First-principles data

When RhPt (space group I41/amd) is calculated with DFT (r2SCAN), the unit cell volume is 116.0 Å³, the number of formula units Z is 4 and the volume per atom is 14.50 Å³.
We ran r2SCAN+rVV10 on C16H12Br2N4O2 (space group P-1, #2) and found that its unit cell volume is 783.4 Å³, its number of formula units Z is 2 and its volume per atom is 10.88 Å³.
When Ba2B2O5 (space group P-1, #2) is calculated with DFT-PBEsol, the unit cell volume is 281.2 Å³ and the number of atoms in the cell is 18.
When Sr2Ir2Cu (space group Immm, #71) is calculated with DFT (r2SCAN), the unit cell volume is 223.2 Å³ and the number of atoms in the cell is 10.
We ran DFT (r2SCAN) on Y3PdZn2 (space group P4/mmm, #123) and found that its unit cell volume (6 atoms) is 133.1 Å³.
When Ba2EuSb2 (space group P-3m1, #164) is calculated with hybrid DFT (HSE06), the unit cell volume is 212.4 Å³ and the number of formula units Z is 1.
When MoCu4Al (space group Cmmm, #65) is calculated with optB88-vdW, the unit cell volume (12 atoms) is 157.4 Å³.
We ran DFT (r2SCAN) on NaSc4S5 (space group Immm, #71) and found that its unit cell volume is 365.2 Å³, its number of atoms in the cell is 20 and its volume per atom is 18.26 Å³.
When SrMg2Cu (space group Cmcm, #63) is calculated with DFT-PBEsol, the unit cell volume is 391.0 Å³, the number of atoms in the cell is 16 and the volume per atom is 24.44 Å³.
We ran r2SCAN+rVV10 on Cs2NaGaSb2 (space group Ibam) and found that its unit cell volume (Z = 4) is 877.2 Å³.
When TlTa12S8 (space group C2) is calculated with DFT (r2SCAN), the unit cell volume (Z = 2) is 874.0 Å³.
We ran DFT-PBEsol on MgZnO2 (space group Pmma) and found that its unit cell volume (16 atoms) is 152.4 Å³.
When Cd4Hg2S3Te3 (space group Cm, #8) is calculated with DFT (r2SCAN), the unit cell volume is 726.4 Å³ and the number of formula units Z is 2.
We ran PBE+D3 on MgCd5O6 (space group Cm, #8) and found that its unit cell volume (Z = 2) is 387.2 Å³ and its volume per atom is 16.13 Å³.
When Hf2VMoGa2 (space group P-4m2, #115) is calculated with hybrid DFT (HSE06), the unit cell volume is 101.9 Å³, the number of atoms in the cell is 6 and the volume per atom is 16.99 Å³.
We ran DFT-PBEsol on Na2O (space group Pn-3m, #224) and found that its unit cell volume (6 atoms) is 125.8 Å³ and its volume per atom is 20.97 Å³.
When La3Ag2Sn4 (space group C2/m, #12) is calculated with DFT (r2SCAN), the unit cell volume is 505.4 Å³, the number of atoms in the cell is 18 and the volume per atom is 28.08 Å³.
When CuHg2GaS4 (space group I-4) is calculated with r2SCAN+rVV10, the unit cell volume is 346.7 Å³, the number of atoms in the cell is 16 and the volume per atom is 21.67 Å³.
We ran DFT-PBE on Cu2InGaO4 (space group P-3m1, #164) and found that its unit cell volume is 102.4 Å³, its number of formula units Z is 1 and its volume per atom is 12.80 Å³.
When Mg5InSn2 (space group Immm, #71) is calculated with DFT (r2SCAN), the unit cell volume (Z = 2) is 380.3 Å³.
When Ba2WO5 (space group Pnma, #62) is calculated with DFT (r2SCAN), the unit cell volume is 490.9 Å³ and the number of atoms in the cell is 32.
We ran PET-MAD-S 1.6 (machine-learned potential) on Cu3AlS4 (space group I-42m, #121) and found that its unit cell volume (Z = 2) is 285.8 Å³.
When W2Mo2Si5Ge3 (space group I4mm, #107) is calculated with PET-OMat-S (machine-learned potential), the unit cell volume is 342.4 Å³ and the number of formula units Z is 2.
When Nb6FePd (space group I4/mmm, #139) is calculated with DFT (r2SCAN), the unit cell volume (16 atoms) is 271.2 Å³.
We ran r2SCAN+rVV10 on GdNiPtZn3 (space group R3m, #160) and found that its unit cell volume (hexagonal axes, 18 atoms) is 269.8 Å³ and its volume per atom is 14.99 Å³.
We ran SevenNet-l3i5 (machine-learned potential) on MgPt2Zn3 (space group Cmmm, #65) and found that its unit cell volume (12 atoms) is 199.3 Å³ and its volume per atom is 16.61 Å³.
When Ce2Ni2Sn (space group Immm) is calculated with DFT-PBEsol, the unit cell volume (10 atoms) is 194.9 Å³ and the volume per atom is 19.49 Å³.
We ran r2SCAN+D3(BJ)-ATM on NaTi2BiO6 (space group R3) and found that its unit cell volume (hexagonal axes, Z = 3) is 349.0 Å³.
We ran SevenNet-l3i5 (machine-learned potential) on SrIrO3 (space group Cmcm) and found that its unit cell volume is 253.3 Å³ and its number of atoms in the cell is 20.
When TiS2 (space group P-3m1) is calculated with optB88-vdW, the unit cell volume (3 atoms) is 57.66 Å³.
We ran DFT (r2SCAN) on PbB2O3F2 (space group P31m, #157) and found that its unit cell volume (Z = 1) is 83.68 Å³.
We ran rev-vdW-DF2 on CdSiS2 (space group P-6m2, #187) and found that its unit cell volume (Z = 2) is 179.6 Å³.